First-principles data

r2SCAN+rVV10 shifted to the HSE06 gap gives Cl4 Cs2 F2 Ru1 (I4/mmm, #139) a calculated excess of the optical onset over the energy gap of 1.18 eV, a direct absorption edge (α = 10 μm⁻¹) of 4.38 eV, a direct absorption coefficient at 589 nm of 0.00 per μm and a photovoltaic efficiency limit of a 0.5 μm film from direct optical transitions of 1.5 %.
r2SCAN+rVV10 predicts that Br4 Cl2 Cs2 Sn1 (C2/m, #12) has a principal component of the electric field gradient at the cesium site of 2.69 ×10²¹ V/m², a quadrupole asymmetry parameter for cesium of 0.52, an absolute value of eQV_zz/h at the cesium nucleus of 0.223 MHz, a highest nuclear quadrupole resonance frequency of cesium of 0.046 MHz, a principal component of the electric field gradient at the tin site of 0.43 ×10²¹ V/m² and a quadrupole asymmetry parameter for tin of 0.79.
r2SCAN predicts that Co1 Fe1 P2 Zr1 (I4̄m2, #119) has a principal component of the electric field gradient at the cobalt site of 1.06 ×10²¹ V/m², a quadrupole asymmetry parameter for cobalt of 0.00, an absolute value of eQV_zz/h at the cobalt nucleus of 10.8 MHz, a highest nuclear quadrupole resonance frequency of cobalt of 2.31 MHz, a principal component of the electric field gradient at the phosphorus site of 4.82 ×10²¹ V/m² and a quadrupole asymmetry parameter for phosphorus of 0.25.
N12 gives Hf5 Ru6 Sn1(001) (Immm, #71) (6.8-Å-thick slab) (remark: doubtful: it includes the strain energy of another functional's geometry) a surface formation energy of 2.8 J/m^2.
r2SCAN predicts that Sn1 V1 Zr1 (P4/nmm, #129) has an enthalpy of formation of -0.4 eV per atom.
r2SCAN+rVV10 with HSE06 band edges predicts that a K vacancy defect (VK) in As1 K1 Li2 Se4 (I4̄2m, #121) (remark: further charges may be stable) has an acceptor ionization energy (-1/0) of 0.66 eV and a (-1/0) acceptor level below the conduction band of 1.13 eV.
r2SCAN gives In1 O4 Sb1 (P2₁/c, #14) a convex hull distance ΔE_hull of 0.0 meV atom⁻¹, a crystal binding energy relative to isolated atoms of 4.44 eV per atom, a mass density of 6.81 g/cm3 and a formation energy with SOC of -1.715 eV per atom. In the lab, In1 O4 Sb1 (monoclinic) shows a density of 6.89 g/cm³.
r2SCAN+U predicts that O24 P5 W4 (Cc, #9) has a single-crystal elastic constant C46 of 20.6 GPa.
r2SCAN gives C3 Cd1 Cs1 N3 S3 (P2₁/c, #14) a K_0 of 12 GPa.
r2SCAN predicts that Cu3 Ni1 Y3 (C2/m, #12) has an imaginary part of the interband dielectric function at 0.5 eV of 82, an imaginary part of the interband dielectric function at 0.75 eV of 49, an imaginary part of the interband dielectric function at 1 eV of 37, an imaginary part of the interband dielectric function at 1.25 eV of 27, an imaginary part of the interband dielectric function at 1.5 eV of 25 and an imaginary part of the interband dielectric function at 2 eV of 15.
r2SCAN gives K3Hg2 (Immm) a partial DOS of Hg 5d states at E_F per eV and Hg atom of 0.004.
r2SCAN predicts that Hf1 In3 Pd4 (I4/mmm, #139) has a principal component of the electric field gradient at the hafnium site of 3.44 ×10²¹ V/m², a quadrupole asymmetry parameter for hafnium of 0.00, an absolute value of eQV_zz/h at the hafnium nucleus of 281 MHz, a highest nuclear quadrupole resonance frequency of hafnium of 60.1 MHz, a principal component of the electric field gradient at the palladium site of 3.52 ×10²¹ V/m² and a quadrupole asymmetry parameter for palladium of 0.42.
HSE06 gives Rb3Y3TiS8 (R-3m) a calculated band gap of 2.3 eV.
HSE06 predicts that C1 Mn4 (Pm3̄m, #221) (remark: doubtful) has a K_0 of 78 GPa.
r2SCAN gives Br4 K2 Rb1 Tl1 (P2/m, #10) ((001) plane strained biaxially by +1.2%) a cell length a of 8.290 angstrom, a cell parameter along the b axis of 4.791 angstrom, a c-axis length of 8.146 angstrom, a mass density of 3.752 g/cm3, an average nearest-neighbor distance ⟨d_NN⟩ of 3.334 angstrom and a shortest bond length from Rb to its first coordination sphere of 3.420 angstrom.
LDA gives Ca6 O7 S1 Ta1 (F4̄3m, #216) a density of states N(E) averaged over approximately E_F ± 0.4 eV of 0.291 states/eV per atom.